First-principles data

Within HSE06 + SOC, n-type carriers in barium tantalum oxynitride (P4/mmm) is found to have a Seebeck coefficient at 900 K and a carrier concentration of 1e+18 cm⁻³ of -633 μV K⁻¹, a Seebeck coefficient at 900 K and a carrier concentration of 1e+19 cm⁻³ of -436 μV K⁻¹, a Seebeck coefficient at 900 K and a carrier concentration of 1e+20 cm⁻³ of -251 μV K⁻¹ and a Seebeck coefficient at 900 K and a carrier concentration of 1e+21 cm⁻³ of -108 μV K⁻¹.

Within HSE06 + SOC, hole carriers in As2 Be1 K4 (R-3m) (remark: The holes are so heavy that they may hop rather than move in bands, which the calculation assumes) is found to have a Seebeck coefficient at 900 K and a carrier concentration of 1e+18 cm⁻³ of 820 μV K⁻¹, a Seebeck coefficient at 900 K and a carrier concentration of 1e+19 cm⁻³ of 627 μV K⁻¹, a Seebeck coefficient at 900 K and a carrier concentration of 1e+20 cm⁻³ of 428 μV K⁻¹ and a Seebeck coefficient at 900 K and a carrier concentration of 1e+21 cm⁻³ of 225 μV K⁻¹.

Within HSE06 + SOC, hole carriers in In1 O8 P2 Ta1 (C2/m) is found to have a Seebeck coefficient at 900 K and a carrier concentration of 1e+18 cm⁻³ of 805 μV K⁻¹, a Seebeck coefficient at 900 K and a carrier concentration of 1e+19 cm⁻³ of 607 μV K⁻¹, a Seebeck coefficient at 900 K and a carrier concentration of 1e+20 cm⁻³ of 408 μV K⁻¹ and a Seebeck coefficient at 900 K and a carrier concentration of 1e+21 cm⁻³ of 206 μV K⁻¹.

Hole carriers in Al1 B2 Ir5 Mg2 (P4/mbm) was studied in r²SCAN + SOC (remark: The undoped crystal's own electrons and holes change the coefficient by 10 μV/K or more up to 10²¹ per cm³ at 300 K, up to 10²¹ at 600 K and up to 10²¹ at 900 K, and the second set's often at heavier doping and lower temperature too. Those values hang on the overlap, and on giving electrons and holes the same relaxation time. r2SCAN can close a real gap), where its Seebeck coefficient at 900 K and a carrier concentration of 1e+18 cm⁻³ equals 12 μV K⁻¹, its Seebeck coefficient at 900 K and a carrier concentration of 1e+19 cm⁻³ equals 12 μV K⁻¹, its Seebeck coefficient at 900 K and a carrier concentration of 1e+20 cm⁻³ equals 12 μV K⁻¹ and its Seebeck coefficient at 900 K and a carrier concentration of 1e+21 cm⁻³ equals 10 μV K⁻¹.

Within r²SCAN + SOC, hole carriers in Ag1 P1 Sr1 (P6_3/mmc) (remark: The undoped crystal's own electrons and holes change the coefficient by 10 μV/K or more up to 10¹⁸ per cm³ at 600 K and up to 10¹⁹ at 900 K, and the second set's often at heavier doping and lower temperature too. Those values hang on the gap, and on giving electrons and holes the same relaxation time. r2SCAN usually makes a gap too narrow. HSE06 gives these bands a gap of 0.89 eV) is found to have a Seebeck coefficient at 900 K and a carrier concentration of 1e+18 cm⁻³ of 219 μV K⁻¹, a Seebeck coefficient at 900 K and a carrier concentration of 1e+19 cm⁻³ of 303 μV K⁻¹ and a Seebeck coefficient at 900 K and a carrier concentration of 1e+20 cm⁻³ of 157 μV K⁻¹.

Hole carriers in Hg1 K1 Sb1 (P6_3/mmc) was studied in r²SCAN + SOC (remark: The undoped crystal's own electrons and holes change the coefficient by 10 μV/K or more up to 10¹⁸ per cm³ at 300 K, up to 10²⁰ at 600 K and up to 10²⁰ at 900 K, and the second set's often at heavier doping and lower temperature too. Those values, of which some even have their sign reversed, hang on the gap, and on giving electrons and holes the same relaxation time. r2SCAN usually makes a gap too narrow. HSE06 gives these bands a gap of 0.29 eV), where its Seebeck coefficient at 900 K and a carrier concentration of 1e+18 cm⁻³ equals -99 μV K⁻¹, its Seebeck coefficient at 900 K and a carrier concentration of 1e+19 cm⁻³ equals -65 μV K⁻¹, its Seebeck coefficient at 900 K and a carrier concentration of 1e+20 cm⁻³ equals 166 μV K⁻¹ and its Seebeck coefficient at 900 K and a carrier concentration of 1e+21 cm⁻³ equals 99 μV K⁻¹.

Hole carriers in silver sulfide (Cmcm) was studied in r²SCAN + SOC, where its Seebeck coefficient at 900 K and a carrier concentration of 1e+18 cm⁻³ equals 774 μV K⁻¹, its Seebeck coefficient at 900 K and a carrier concentration of 1e+19 cm⁻³ equals 577 μV K⁻¹, its Seebeck coefficient at 900 K and a carrier concentration of 1e+20 cm⁻³ equals 380 μV K⁻¹ and its Seebeck coefficient at 900 K and a carrier concentration of 1e+21 cm⁻³ equals 192 μV K⁻¹.

N-type carriers in O2 Sc2 Te1 (I4/mmm) was studied in HSE06 + SOC, where its Seebeck coefficient at 900 K and a carrier concentration of 1e+18 cm⁻³ equals 220 μV K⁻¹, its Seebeck coefficient at 900 K and a carrier concentration of 1e+19 cm⁻³ equals 85 μV K⁻¹, its Seebeck coefficient at 900 K and a carrier concentration of 1e+20 cm⁻³ equals -258 μV K⁻¹ and its Seebeck coefficient at 900 K and a carrier concentration of 1e+21 cm⁻³ equals -98 μV K⁻¹.

Within HSE06 + SOC, hole carriers in cubic double perovskite barium bismuthate is found to have a Seebeck coefficient at 900 K and a carrier concentration of 1e+18 cm⁻³ of -48 μV K⁻¹, a Seebeck coefficient at 900 K and a carrier concentration of 1e+19 cm⁻³ of -15 μV K⁻¹, a Seebeck coefficient at 900 K and a carrier concentration of 1e+20 cm⁻³ of 205 μV K⁻¹ and a Seebeck coefficient at 900 K and a carrier concentration of 1e+21 cm⁻³ of 118 μV K⁻¹.

Hole carriers in N3 Nb1 Sr2 (C2/c) was studied in HSE06 + SOC, where its Seebeck coefficient at 900 K and a carrier concentration of 1e+18 cm⁻³ equals 786 μV K⁻¹, its Seebeck coefficient at 900 K and a carrier concentration of 1e+19 cm⁻³ equals 588 μV K⁻¹, its Seebeck coefficient at 900 K and a carrier concentration of 1e+20 cm⁻³ equals 390 μV K⁻¹ and its Seebeck coefficient at 900 K and a carrier concentration of 1e+21 cm⁻³ equals 196 μV K⁻¹.

N-type carriers in potassium tetraamidozincate (P-1) was studied in HSE06 + SOC, where its Seebeck coefficient at 900 K and a carrier concentration of 1e+18 cm⁻³ equals -535 μV K⁻¹, its Seebeck coefficient at 900 K and a carrier concentration of 1e+19 cm⁻³ equals -339 μV K⁻¹ and its Seebeck coefficient at 900 K and a carrier concentration of 1e+20 cm⁻³ equals -157 μV K⁻¹.

Within HSE06 + SOC, hole carriers in Ag1 Al1 Cd2 O4 (I-42m) is found to have a Seebeck coefficient at 900 K and a carrier concentration of 1e+18 cm⁻³ of 800 μV K⁻¹, a Seebeck coefficient at 900 K and a carrier concentration of 1e+19 cm⁻³ of 622 μV K⁻¹, a Seebeck coefficient at 900 K and a carrier concentration of 1e+20 cm⁻³ of 424 μV K⁻¹ and a Seebeck coefficient at 900 K and a carrier concentration of 1e+21 cm⁻³ of 225 μV K⁻¹.

Within r²SCAN + SOC, n-type carriers in Ir2 S4 Zn1 (Fd-3m) (remark: The undoped crystal's own electrons and holes change the coefficient by 10 μV/K or more up to 10¹⁸ per cm³ at 900 K, and the second set's often at heavier doping and lower temperature too. Those values hang on the gap, and on giving electrons and holes the same relaxation time. r2SCAN usually makes a gap too narrow. HSE06 gives these bands a gap of 2.13 eV) is found to have a Seebeck coefficient at 900 K and a carrier concentration of 1e+18 cm⁻³ of -724 μV K⁻¹, a Seebeck coefficient at 900 K and a carrier concentration of 1e+19 cm⁻³ of -556 μV K⁻¹, a Seebeck coefficient at 900 K and a carrier concentration of 1e+20 cm⁻³ of -360 μV K⁻¹ and a Seebeck coefficient at 900 K and a carrier concentration of 1e+21 cm⁻³ of -178 μV K⁻¹.

Electrons in PtAs2 (Pa-3) was studied in HSE06 + SOC, where its Seebeck coefficient at 900 K and a carrier concentration of 1e+18 cm⁻³ equals -146 μV K⁻¹, its Seebeck coefficient at 900 K and a carrier concentration of 1e+19 cm⁻³ equals -331 μV K⁻¹, its Seebeck coefficient at 900 K and a carrier concentration of 1e+20 cm⁻³ equals -188 μV K⁻¹ and its Seebeck coefficient at 900 K and a carrier concentration of 1e+21 cm⁻³ equals -107 μV K⁻¹.

Hole carriers in tetragonal yttrium niobate (I4_1/a) was studied in HSE06 + SOC, where its Seebeck coefficient at 900 K and a carrier concentration of 1e+18 cm⁻³ equals 841 μV K⁻¹, its Seebeck coefficient at 900 K and a carrier concentration of 1e+19 cm⁻³ equals 643 μV K⁻¹, its Seebeck coefficient at 900 K and a carrier concentration of 1e+20 cm⁻³ equals 444 μV K⁻¹ and its Seebeck coefficient at 900 K and a carrier concentration of 1e+21 cm⁻³ equals 247 μV K⁻¹.

N-type carriers in Ga5 La3 O14 Zr1 (P321) was studied in r²SCAN + SOC, where its Seebeck coefficient at 900 K and a carrier concentration of 1e+18 cm⁻³ equals -541 μV K⁻¹, its Seebeck coefficient at 900 K and a carrier concentration of 1e+19 cm⁻³ equals -344 μV K⁻¹ and its Seebeck coefficient at 900 K and a carrier concentration of 1e+20 cm⁻³ equals -161 μV K⁻¹.